Simulation summary

Formula & Symmetry & Case & Functional & Surface energy σ [J/m²] \\
\hline
monoclinic NdSb3Te6 & P21/m, #11 & (100) facet & r2SCAN+rVV10 & 0.29 \\
tetragonal LiAgAlBS4 & I-4, #82 & (110) facet & DFT (r2SCAN) & 0.50 \\